formula; space group; functional; remark; energy relative to the P41212 structure [meV/atom]
TeSe2; Pa-3; rSCAN; doubtful: it includes the strain energy of another functional's geometry; 90.81